PBEsol run on YVIr₂Al (I4̄m2) finished: unit cell volume (10 atoms) = 175.0 Å³, volume per atom = 17.50 Å³
r2SCAN+rVV10 run on CsBr₃ (Pnma) finished: unit cell volume (Z = 4) = 606.0 Å³
PBE run on ordered Sn₀.₁₂₅Si₀.₃₇₅Ge₀.₅ (Amm2) finished: unit cell volume = 380.3 Å³, number of atoms in the cell = 16, volume per atom = 23.77 Å³
r2SCAN run on EuCO3 (R-3c) finished: unit cell volume (hexagonal axes, 30 atoms) = 428.4 Å³
PBEsol run on PdCuPSeS (Cmc2₁) finished: unit cell volume (20 atoms) = 345.8 Å³
PET-OMat-S (machine-learned potential) run on NbWSiP (Imm2) finished: unit cell volume (Z = 2) = 125.4 Å³
AM05 run on D8m Mo₅Si₃ finished: unit cell volume (Z = 4) = 449.4 Å³, volume per atom = 14.04 Å³
r2SCAN+U run on Rb₂Fe₂TiMo₆O₂₄ (P1̄) finished: unit cell volume = 572.6 Å³, number of atoms in the cell = 35
PBEsol run on Rh2CoSb (I4/mmm) finished: unit cell volume (Z = 2) = 113.4 Å³
r2SCAN run on Ba₂CuTaTe₅ (C2/m) finished: unit cell volume (Z = 16) = 4946 Å³
MACE-MPA-0 (machine-learned potential) run on SnSi₂ (P3m1) finished: unit cell volume (6 atoms) = 150.8 Å³
PBEsol run on In5GaP2Bi4 (C2) finished: unit cell volume = 769.7 Å³, number of atoms in the cell = 24
PBEsol run on HfSi₅C₃Ge₃ (P3m1) finished: unit cell volume (Z = 1) = 174.3 Å³
MACE-MPA-0 (machine-learned potential) run on Sc₂IrNi (Fm3̄m) finished: unit cell volume (Z = 4) = 263.9 Å³
AM05 run on InBiS₂ (R3̄m) finished: unit cell volume (hexagonal axes) = 307.3 Å³, number of atoms in the cell = 12, volume per atom = 25.61 Å³
r2SCAN+U run on FeGaMoO₆ (P6̄m2) finished: unit cell volume (36 atoms) = 478.1 Å³
MACE-MPA-0 (machine-learned potential) run on Sn₂ZrTiO₆ (I4mm) (remark: doubtful: it relaxed to a cell whose proportions differ from the given one's by over 8%) finished: unit cell volume = 304.9 Å³, number of formula units Z = 2, volume per atom = 15.24 Å³
r2SCAN run on Ge₄MoO₁₁ (P1̄) finished: unit cell volume = 312.0 Å³, number of atoms in the cell = 32, volume per atom = 9.750 Å³
PBEsol run on Cs₂MgBr₄ (I4/mmm) finished: unit cell volume (Z = 2) = 500.4 Å³
r2SCAN+rVV10 run on V₄Ni (C2/m) finished: unit cell volume (10 atoms) = 124.6 Å³
r2SCAN+SOC run on Al3BN2As2 (P3m1) finished: unit cell volume = 112.3 Å³, number of formula units Z = 1, volume per atom = 14.03 Å³
r2SCAN+D3(BJ)-ATM run on HfPtS₂Se₂ (P2/m) finished: unit cell volume (Z = 1) = 135.7 Å³
PBEsol run on Zn2Ge2Sb3P (C2) finished: unit cell volume = 411.2 Å³, number of atoms in the cell = 16
r2SCAN+D3(BJ) run on Sn₃S₂SeTe₃ (R3) finished: unit cell volume (hexagonal axes) = 761.7 Å³, number of formula units Z = 3